Task: estimate the HSE06 result for As1 Ca1 Cd1 H1 in R-3m.
Answer: calculated VBM–CBM gap 1.65 eV

Task: estimate the r2SCAN with the gap of HSE06, with independent particles result for Ba2 O6 Te1 Zn1 in Fm-3m.
Answer: Im(ñ) of the film at 532 nm 0.00 and n_film(532 nm) 2.07

Task: estimate the HSE06 result for Cl8 Li1 Tl1 Y2 in P2/m.
Answer: calculated VBM–CBM gap 4.00 eV

Task: estimate the r2SCAN result for Ge1 Pd2 Sc2 in C2/c.
Answer: main component Vzz of the EFG tensor at Sc -2.31 ×10²¹ V/m², electric field gradient asymmetry η at the scandium nucleus 0.46, Sc quadrupolar coupling magnitude 12.3 MHz, highest NQR transition frequency for Sc 2.57 MHz, main component Vzz of the EFG tensor at Pd 12.5 ×10²¹ V/m² and electric field gradient asymmetry η at the palladium nucleus 0.58

Q: What does r2SCAN+rVV10 give for Cl2 Li1 Rb1 in Cmcm?
A: The rms displacement u_rms of Rb along [100] at T = 298 K is 0.137 Å, the square root of the b-axis mean-square displacement of Rb at 298 K is 0.146 Å, the u_rms,∥c(Rb, 298 K) is 0.189 Å, the rms displacement u_rms of Li along [100] at T = 298 K is 0.158 Å, the square root of the b-axis mean-square displacement of Li at 298 K is 0.150 Å and the u_rms,∥c(Li, 298 K) is 0.157 Å.

Task: estimate the r2SCAN+U shifted to the HSE06 gap result for Br8 Cd1 Tl2 U1 in P2/m.
Answer: index of refraction at 42° to the a-axis for a wavelength of 589 nm 1.92, refractive index nb at 589 nm 1.98 and principal refractive index at 589 nm (axis inclined 45° to c) 2.06

Q: What does r2SCAN+U give for Cu1 Fe4 Ni1 O8 in C2/m?
A: The main component Vzz of the EFG tensor at Cu is -18.8 ×10²¹ V/m², the electric field gradient asymmetry η at the copper nucleus is 0.04, the Cu quadrupolar coupling magnitude is 99.8 MHz, the highest NQR transition frequency for Cu is 49.9 MHz, the main component Vzz of the EFG tensor at Ni is 2.43 ×10²¹ V/m² and the electric field gradient asymmetry η at the nickel nucleus is 0.05.

Q: What does r2SCAN shifted to the HSE06 gap give for Ag1 Ir1 O8 S2 in C2/m?
A: The energy at which direct absorption first reaches 1 per micrometre is 3.67 eV, the calculated absorption threshold measured from the band-gap energy is 0.04 eV, the energy at which direct absorption first reaches 10 per micrometre is 4.65 eV, the optical absorption coefficient for vertical transitions at a wavelength of 589 nm is 0.00 per μm and the maximum theoretical PV efficiency for a 0.5-micrometer-thick absorber (direct absorption only) is 0.5 %.

Task: estimate the r2SCAN+rVV10 with HSE06 band edges result for O on I's site in PbIBr in Pnma (in the growth that favours it most) (remark: further charges may be stable).
Answer: defect formation energy at mid-gap 1.80 eV

Task: estimate the PET-MAD-S 1.6 (machine-learned potential) result for Bi1 Ta2 Ti1 in Cmcm.
Answer: minimum optical phonon frequency ω_min at the Γ point (imaginary modes negative) 40.11 cm^-1

Task: estimate the r2SCAN result for CaPtGa4 in Cmcm.
Answer: CIELAB lightness L* 84, colour parameter a* -1, b* 3 and C* (CIELAB color) 3

Q: What does PBEsol give for In2 N4 Sn1 Zn1 in I-4 (at the lattice parameters of ZnGa2SnN4)?
A: The minimum optical phonon frequency ω_min at the Γ point (imaginary modes negative) is 102.0 cm^-1.

Task: estimate the r2SCAN+rVV10 result for a neutral Au vacancy in Au1 K2 Sb1 in Cmcm.
Answer: total magnetic moment difference (cell with one vacancy minus perfect cell) 1 μ_B

Task: estimate the r2SCAN result for LiLaSn2O6 in R3.
Answer: harmonic average of the effective mass of holes over crystal directions 2.000 m_e

Q: What does HSE06 give for Cs1 Ge1 Rb1 S2 Se1 in C2/m?
A: The calculated minimum direct band gap is 3.19 eV and the calculated band gap with SOC is 3.06 eV.

Q: What does r2SCAN give for Au4 Ge2 La1 in P42/mnm?
A: The CIELAB lightness L* is 82, the colour parameter a* is -2, the b* is 5 and the C* (CIELAB color) is 5.

Task: estimate the r2SCAN result for F2 In1 O4 Sc1 Sr2 in P21/c.
Answer: mass per unit volume 5.18 g/cm^3, formation energy ΔEcp relative to the most competing phases 125 meV/atom and cohesive energy 5.51 eV atom⁻¹

Task: estimate the r2SCAN+U result for Cs1 Cu1 F6 Zn1 in Cm.
Answer: net spin moment 0.00 Bohr magnetons per atom

Task: estimate the r2SCAN+rVV10 with HSE06 band edges result for the Tm self-interstitial in Cs1 S2 Tm1 in R-3m.
Answer: photoluminescence linewidth at 300 K for recombination of a valence-band hole with the defect in charge state +2 0.30 eV

Q: What does PBEsol give for YNiAl4 in Cmcm?
A: The calculated VBM–CBM gap is 0.00 eV.

Task: estimate the r2SCAN result for B2 Ca3 Pd1 Pt6 in R-3m.
Answer: number of electrons in occupied 4d states per Pd atom 9.5, DOS-weighted average of E − EF over occupied Pd 4d states -2.61 eV, number of electrons in occupied 5d states per Pt atom 9.0, DOS-weighted average of E − EF over occupied Pt 5d states -3.75 eV, number of electrons in occupied 2p states per B atom 2.6 and DOS-weighted average of E − EF over occupied B 2p states -5.38 eV

Q: What does r2SCAN give for Al1 Co1 La3 S7(10-10) surface in P63 (S termination above LaS, from the bulk band edges)?
A: The surface IP is 5.44 eV.

Q: What does r2SCAN give for Nb4 Rh4 Sb1 Sn3 in P-43m (at the lattice parameters of Nb4Rh4Bi3Sb) (remark: without LO-TO splitting)?
A: The top zone-centre optical mode is 197 cm^-1.

Task: estimate the r2SCAN result for Ba3CaSn2 in Ibam.
Answer: me* 0.22 m_e

Q: What does r2SCAN+rVV10 give for Ga2HfCl4F2 in C2/m?
A: The E(VB) − E(VB−1) is 0.17 eV.

Task: estimate the r2SCAN result for Ca4Cu2Ag5 in P2/m.
Answer: G 20.0 GPa, Young's modulus 52.9 GPa, Poisson's ratio ν 0.32, mass per unit volume 5.52 g/cm^3, bulk modulus B 49.5 GPa and A^U 0.51

Task: estimate the r2SCAN+U result for Hg1 O12 Pu3 Rb2 in P-1.
Answer: energy above the convex hull 70 meV/atom and mass per unit volume 6.81 g/cm^3

Q: What does r2SCAN give for Al5WCo4 in P4/mmm?
A: The bulk modulus is 200 GPa.

Task: estimate the r2SCAN+U result for Ba1 Fe4 O8 Sr1 in Imm2.
Answer: Sr quadrupolar coupling magnitude 35.2 MHz, highest NQR transition frequency for Sr 5.61 MHz, main component Vzz of the EFG tensor at Fe 2.39 ×10²¹ V/m² and electric field gradient asymmetry η at the iron nucleus 0.97

Q: What does r2SCAN+U give for F4 K2 Mn1 O3 P1 in P21/c?
A: The pressure derivative of the band gap is -39.7 meV/GPa, the calculated V(dE_g/dV) is 1.27 eV, the calculated logarithmic volume derivative of the minimum direct bandgap is 1.28 eV, the d ln M/d ln V is 0.07 and the bulk modulus B is 32.1 GPa.

Q: What does r2SCAN+rVV10 give for Cu1 Hf1 Rb1 S1 Te2 in Cmcm?
A: The main component Vzz of the EFG tensor at Te is 7.24 ×10²¹ V/m², the electric field gradient asymmetry η at the tellurium nucleus is 0.92, the main component Vzz of the EFG tensor at S is -3.57 ×10²¹ V/m², the electric field gradient asymmetry η at the sulfur nucleus is 0.61, the S quadrupolar coupling magnitude is 5.99 MHz and the highest NQR transition frequency for S is 3.17 MHz.

Task: estimate the HSE06 result for Sc2 Te3 in Fddd (shear strain of +2.4% between the [100] and [001] directions).
Answer: mean nearest-neighbor separation 2.894 Å, d_min(Te–first shell) 2.886 Å and distance from Te to its farthest first-shell neighbor 2.984 Å